Simulation summary

1. SbSe2 [P-3m1]: r2SCAN+rVV10 energy above competing phases 57 meV/atom, states at Fermi level 0.52 per eV per atom
2. PbTe2 [Pa-3]: r2SCAN energy above competing phases 48 meV/atom
3. trifluorosulfonium tetrafluoroborate ((SF3)(BF4)) [Pnma]: HSE06+D3 energy above competing phases -19 meV/atom
4. BiTa3S6 [P6322]: HSE06 (remark: with spin-orbit coupling) energy above competing phases 35 meV/atom
5. TiWC2 [R-3m]: r2SCAN (remark: with spin-orbit coupling) energy above competing phases 112 meV/atom